Computed values

Task: estimate the DFT-r2SCAN result for BaCu4SeS2 (P4/mmm).
Answer: average Bader volume of Ba 25.1 Å³, average Bader volume of Cu 13.0 Å³, average Bader volume of Se 22.2 Å³ and average Bader volume of S 22.4 Å³

Q: What does DFT-r2SCAN give for Mo6SbS8 (R-3)?
A: The average Bader volume of Mo is 13.2 Å³, the average Bader volume of Sb is 22.5 Å³ and the average Bader volume of S is 21.9 Å³.

Task: estimate the DFT-r2SCAN result for intermetallic Sc3RuAg2 (P4/mmm).
Answer: average Bader volume of Sc 11.4 Å³, average Bader volume of Ru 25.1 Å³ and average Bader volume of Ag 26.4 Å³

Q: What does DFT-r2SCAN give for intermetallic SrZn2Al3 (P6/mmm)?
A: The average Bader volume of Sr is 19.2 Å³, the average Bader volume of Zn is 21.6 Å³ and the average Bader volume of Al is 18.4 Å³.